| Compound | Symmetry | Theory | Remark | Result | lab value |
|---|---|---|---|---|---|
| monoclinic CsKTe$_{5}$ (cesium potassium telluride) | Cm, monoclinic | r2SCAN+rVV10 | - | E above hull 12 meV atom⁻¹; cohesive energy E$_{c}$ 2.67 eV/atom; theoretical density 4.87 g/cm^3; formation enthalpy with spin-orbit coupling -0.637 eV/atom | - |
| monoclinic Sr2RuSbO6 | P21/c | r²SCAN | - | E above hull 73 meV atom⁻¹; cohesive energy E$_{c}$ 5.09 eV/atom; theoretical density 6.46 g/cm^3; formation enthalpy with spin-orbit coupling -2.135 eV/atom | - |
| Ra2NH | P-3m1 | r2SCAN+rVV10 | - | E above hull 0.0 meV atom⁻¹; cohesive energy E$_{c}$ 3.17 eV/atom; theoretical density 7.86 g/cm^3; formation enthalpy with spin-orbit coupling -0.556 eV/atom | - |
| VO2 | Pmma | r2SCAN+U | - | E above hull 8 meV atom⁻¹; theoretical density 4.66 g/cm^3 | VO2 (P21/c): density = 4.68 g/cm³ |
| monoclinic HgSbI | C2/m, monoclinic | r2SCAN+rVV10 | - | E above hull 29 meV atom⁻¹; cohesive energy E$_{c}$ 1.85 eV/atom; theoretical density 7.07 g/cm^3; formation enthalpy with spin-orbit coupling -0.184 eV/atom | - |
| triclinic Tl$_{2}$U$_{3}$O$_{8}$(IO$_{3}$)$_{4}$ | P$\bar{1}$, triclinic | r²SCAN | - | E above hull 0.0 meV atom⁻¹; cohesive energy E$_{c}$ 4.46 eV/atom; theoretical density 6.49 g/cm^3; formation enthalpy with spin-orbit coupling -1.613 eV/atom | - |
| monoclinic Rb$_{2}$SrCdBr$_{6}$ (rubidium strontium cadmium bromide) | P2$_{1}$/c, monoclinic | r2SCAN+rVV10 | - | E above hull 33 meV atom⁻¹; cohesive energy E$_{c}$ 3.22 eV/atom; theoretical density 4.10 g/cm^3 | - |
| C14H15ClN2O2S | P-1 | r2SCAN+rVV10 | - | E above hull 210 meV atom⁻¹; cohesive energy E$_{c}$ 4.83 eV/atom; theoretical density 1.46 g/cm^3 | - |
| SrCu2F6 | C2/m | r²SCAN | - | E above hull 41 meV atom⁻¹; cohesive energy E$_{c}$ 4.26 eV/atom; theoretical density 4.24 g/cm^3 | - |
| In3Te3I | Pnma | r2SCAN+rVV10 | - | E above hull 0.0 meV atom⁻¹; cohesive energy E$_{c}$ 2.91 eV/atom; theoretical density 5.56 g/cm^3; formation enthalpy with spin-orbit coupling -0.486 eV/atom | - |
| TmBi2O4Cl | P4/mmm | r²SCAN | 4f levels left out | E above hull 0.0 meV atom⁻¹; theoretical density 8.68 g/cm^3; formation enthalpy with spin-orbit coupling -2.177 eV/atom | - |
| monoclinic RhPSe | P2$_{1}$/c, monoclinic | r²SCAN | - | E above hull 22 meV atom⁻¹; cohesive energy E$_{c}$ 4.52 eV/atom; theoretical density 6.91 g/cm^3 | RhPSe (pyrite-type derivative): density = 7.26 g/cm³ (298 K, ordered, X-ray density) |
| orthorhombic ordered CaTe$_{0.8}$S$_{0.2}$ | Immm, orthorhombic | r2SCAN+rVV10 | - | E above hull 41 meV atom⁻¹; cohesive energy E$_{c}$ 4.41 eV/atom; theoretical density 4.10 g/cm^3; formation enthalpy with spin-orbit coupling -1.990 eV/atom | - |
| rhombohedral NpPuO$_{4}$ (neptunium plutonium oxide) | R$\bar{3}$m, rhombohedral | r²SCAN | - | E above hull 0.0 meV atom⁻¹; cohesive energy E$_{c}$ 6.80 eV/atom; theoretical density 11.42 g/cm^3 | - |
| monoclinic NaAuPaTe$_{3}$ (sodium gold protactinium telluride) | P2$_{1}$/m, monoclinic | r2SCAN+rVV10 | - | E above hull 42 meV atom⁻¹; cohesive energy E$_{c}$ 4.05 eV/atom; theoretical density 7.56 g/cm^3; formation enthalpy with spin-orbit coupling -0.826 eV/atom | - |
| monoclinic AlTeBr | C2/m, monoclinic | r2SCAN+rVV10 | - | E above hull 17 meV atom⁻¹; cohesive energy E$_{c}$ 3.43 eV/atom; theoretical density 3.91 g/cm^3; formation enthalpy with spin-orbit coupling -0.845 eV/atom | - |